Computed values

Formula & Symmetry & Functional & Remark & Result \\
\hline
Al1 N1 Nb2 & R-3m & SevenNet-0 (machine-learned potential) & doubtful: it relaxed to a cell whose proportions differ from the given one's by over 8% & unit cell volume (hexagonal axes, Z = 3) 173.7 Å³ \\
rocksalt indium(II) selenide & Fm-3m & PET-OMAD-S (machine-learned potential) & - & unit cell volume 196.2 Å³; number of formula units Z 4 \\
Au7 Si4 Y3 & C2/m & r²SCAN & - & unit cell volume 522.2 Å³; number of atoms in the cell 28 \\
Mg1 Te3 Zn2 & Cc & HSE & - & volume of the conventional unit cell (Z = 4) 733.2 Å³; volume per atom 30.55 Å³ \\
Pd1 Pt1 S4 & C2/m & r2SCAN+rVV10 & - & unit cell volume 219.4 Å³; number of atoms in the cell 12; volume per atom 18.29 Å³ \\
ZrTaNbIr & F-43m & r²SCAN & - & cell volume V 279.2 Å³; number of atoms in the cell 16 \\
Mo1 S8 Sn1 W2 & P-6m2 & PBE+D3(BJ) & - & unit cell volume 220.8 Å³; number of atoms in the cell 12 \\
AgAuSrO2 & C2/c & MACE-MPA-0 (machine-learned potential) & - & cell volume 355.3 Å³; number of formula units Z 4 \\
Au1 H2 Rb1 S2 & Pm & GGA-PBEsol & - & cell volume 127.2 Å³; number of formula units Z 1; volume per atom 21.20 Å³ \\
Hf1 P1 V1 & P-62m & MACE-MPA-0 (machine-learned potential) & - & unit cell volume (9 atoms) 134.3 Å³ \\
V4 W1 & R-3m & optB88-vdW & - & unit-cell volume (hexagonal axes) 207.6 Å³; number of formula units Z 3 \\
Ag2 Ca1 Ni3 & Cmmm & r²SCAN & - & cell volume (Z = 2) 191.9 Å³ \\